WMo2CrC4 [Amm2] by optB88-vdW → calculated band gap 0.00 eV
cesium silver gold iodide Cs₆Ag₃AuI₂ [C2, monoclinic] by DFT (r2SCAN) → calculated band gap 1.90 eV
zirconium titanium selenide ZrTi₂Se₆ [C2/m, monoclinic] by r2SCAN+rVV10 → calculated band gap 0.00 eV
strontium copper rhodium sulfide SrCuRhS₃ [P3̄1m, trigonal] by DFT (r2SCAN) → calculated band gap 0.85 eV
rubidium iron fluoride Rb₂FeF₄ [I4/mmm, tetragonal] by hybrid DFT (HSE06) → calculated band gap 3.52 eV
YbSc₃(BO₃)₄ [P1̄, triclinic] by hybrid DFT (HSE06) → calculated band gap 4.77 eV
rubidium thallium hafnium bromide RbTlHfBr₆ [P3̄1c, trigonal] by r2SCAN+rVV10 → calculated band gap 3.60 eV
BeZn3S3Se [R3m] by DFT (LDA) → calculated band gap 2.21 eV